Computed values

Formula	Symmetry	Method	Result
Mn-Ga compound MnGa<sub>4</sub>	Im-3m	r²SCAN	volume of the conventional unit cell (Z = 2) 172.7 Å³
Pb<sub>2</sub>WTeO<sub>8</sub>	I-4	GGA-PBEsol	cell volume V 355.6 Å³; number of atoms in the cell 24; volume per atom 14.82 Å³